Compound, Space group, System, Theory, Remark, Magnetic moment per atom [μB per atom]
Co1 In1 Sc2, P4/mmm, -, DFT-r2SCAN, doubtful, 0.24
Co12 Mn5 Y2, R3̄m, -, DFT-r2SCAN, -, 1.90
PdPtFe6, P-6m2, -, rev-vdW-DF2, -, 2.12
Co1 Cu1, P3̄m1, 15 GPa, rSCAN, -, 0.88
B2 Ge1 Mg2 Ru5, P4/mbm, -, DFT-r2SCAN, -, 0.00
CoNiAl, P3m1, -, DFT (LDA), -, 0.53
Ac1 N3 W1, Amm2, -, DFT-HSE06, -, 0.00
Co1 Cu7(010) surface, P2₁/m, t_film = 3.7 Å, DFT-r2SCAN, -, 0.23
Ca2 La1 Pt1, Pnma, -, DFT-r2SCAN, -, 0.12
Cu1 Ni3, Pmmm, -, DFT-r2SCAN, -, 0.48
Ca1 Ge2 Mn2, I4/mmm, -, DFT-r2SCAN, -, 0.00
AgCuPtO4, Imma, -, r2SCAN+U, -, 0.00
O8 Ti1 W2, C2/c, -, r2SCANh, -, 0.00
Hf1 Mo2 O8, P3̄1c, -, r2SCAN+D4, -, 0.00
Co1 N3 Sr4, P2/m, -, DFT-r2SCAN, the magnetic order is undecided, 0.00
In3 Rh3 Zn1, R3̄m, -, DFT-r2SCAN, -, 0.07